With DFT (LDA), we obtain for tetragonal YRh₄Ge₆ (I-42m) a shear modulus of 66 GPa and a Young's modulus of 174 GPa.

With TASK, we obtain for Ba2SbAsO6 (Cm) a theoretical band gap of 1.14 eV.

With DFT (r2SCAN), we obtain for the 119Sn Mössbauer spectrum of Ba3Sr4Sn4 (Immm) a mean isomer shift against CaSnO3 or SnO2 of 1.90 mm/s.

With r2SCAN with HSE06 band edges, we obtain for a Mn substitutional on Zn in tetragonal Ba₃ZnON₂ (P4/mmm) (remark: further charges may be stable) a transition level above valence band (+2/+1) of 0.11 eV, a transition level below conduction band (+2/+1) of 1.18 eV, a transition level above valence band (+1/0) of 0.71 eV and a transition level below conduction band (+1/0) of 0.58 eV.

Calculations on orthorhombic Nb₁₃Ru₃ (Amm2) with DFT (r2SCAN) yield a volume of 17.1 Å³/atom.

Calculations on a Cu substitutional on Ta in a-Ta₂O₅ (site-averaged) with hybrid DFT (HSE06) (remark: this method missed its lab check; a learned potential made the glass) yield a vertical level above valence band (charge -3 to -2) of 0.50 eV, a vertical level below conduction band (charge -3 to -2) of 4.38 eV, a vertical level above valence band (charge -4 to -3) of 2.92 eV and a vertical level below conduction band (charge -4 to -3) of 1.96 eV.

Calculations on tetragonal PtSe (P4₂/mmc) with HSE06 + spin-orbit coupling yield a undoped conductivity over relaxation time (600 K) of 0.00026 ×10¹⁸ per Ω m s and a undoped conductivity over relaxation time (900 K) of 0.016 ×10¹⁸ per Ω m s.

Calculations on a-Ti₂₁.₅Nb₁₀.₁O₆₈.₄ with r2SCAN+rVV10 (remark: a learned potential made the glass) yield a density of 4.12 g/cm³.

With r2SCAN with HSE06 band edges, we obtain for interstitial Be in wurtzite beryllium selenide (P6₃mc) a transition level above valence band (+2/+1) of 1.62 eV, a transition level below conduction band (+2/+1) of 2.50 eV, a transition level above valence band (+1/0) of 2.42 eV, a transition level below conduction band (+1/0) of 1.70 eV, a transition level above valence band (0/-1) of 3.51 eV and a transition level below conduction band (0/-1) of 0.61 eV.

Calculations on a TaB₂(10-11)/Gd₂O₃(110) stack with r2SCAN+rVV10 yield a shortest distance across of 1.47 Å and an interface dipole of 2.32 eV.

Calculations on a (110) slab of tetragonal Co₅Ga₈ (P4/mmm) with DFT (r2SCAN) yield a surface energy of 1.31 J/m2.

Calculations on orthorhombic Si₂CN₄ (Aea2) ((001) in-plane biaxial strain of -0.5%) with hybrid DFT (HSE06) yield a theoretical smallest direct gap of 5.856 eV.